| crystal | space group | system | method | result |
|---|---|---|---|---|
| In3Pt12Fe | P4/mmm, No. 123 | - | DFT (r2SCAN) | density of states at the Fermi energy including spin-orbit interaction 0.69 per eV per atom |
| Ta6NbAl | Cmmm | - | DFT (r2SCAN) | 5d orbital population per Ta atom (occupied states) 4.0; band center ε_5d − E_F of occupied Ta states -1.81 eV; 4d orbital population per Nb atom (occupied states) 4.5; band center ε_4d − E_F of occupied Nb states -1.72 eV; 3p orbital population per Al atom (occupied states) 2.4; band center ε_3p − E_F of occupied Al states -2.81 eV |
| Ir2TiMg | P4/mmm, No. 123 | - | DFT (r2SCAN) | real part of the dielectric constant at a wavelength of 633 nm 9.1; imaginary relative permittivity (2nk) at 633 nm 30 |
| CuCa2O3 | Immm, No. 71 | at a temperature of 600 K | DFT (r2SCAN) | median mean free path Λ of thermal energy carriers 8.1 nm; thermal-conductivity-weighted median phonon group velocity 3.8 km/s; τ_median of heat-conducting phonons 2.0 ps |
| RuNa2TeO6 | R3, No. 146 | - | DFT (r2SCAN) | V_zz(Ru) -18.2 ×10²¹ V/m²; η of the EFG at Ru 0.00; modulus of the ruthenium nuclear quadrupole coupling e²Qq/h 202 MHz; highest-frequency Ru NQR line 60.7 MHz; V_zz(Te) 4.71 ×10²¹ V/m²; η of the EFG at Te 0.00 |
| Hg4CdSe3STe | C222_1, No. 20 | (010) plane strained biaxially by +2% | PET-MAD-S 1.6 (machine-learned potential) | cell volume per atom 30.2 Å^3/atom |
| CsPbB3F12 | Cm, No. 8 | - | DFT (r2SCAN) | 2p orbital population per B atom (occupied states) 0.8; centre of gravity of the occupied B 2p states with respect to the top of the valence band -4.40 eV; 2p orbital population per F atom (occupied states) 5.5; centre of gravity of the occupied F 2p states with respect to the top of the valence band -2.18 eV |
| 2H-NiBaO3 | P6_3/mmc, No. 194 | - | HSE06+BSE | excitation energy of the lowest-lying bright excitonic state 2.750 eV |
| LiAlVF6 | P-31c | - | r2SCAN+U | enthalpy of formation -3.40 eV atom⁻¹ |
| Y8SiAs3Te4 | R-3m, No. 166 | - | r2SCAN+rVV10 | width of the hyperbolic region 0.22 eV; average interband ε₂ between 800 and 2500 nm 1.8 |
| α-AgSbS2 | C2/c | - | perturbation theory for the dielectric response (r2SCAN) | ε_∞ (polaron model input) 9.25 |
| Cd3Mg2Se3Te2 | R3m, No. 160 | - | PET-MAD-S 1.6 (machine-learned potential) | cell volume per atom 30.4 Å^3/atom |